tetragonal V-Ni-Ir-Ga compound VNiIrGa [I-4m2, No. 119]; r²SCAN+SOC; magnetic hardness parameter κ: 4.21; theoretical maximum energy product: 10 kJ/m³; spin part of the magnetisation: 0.22 T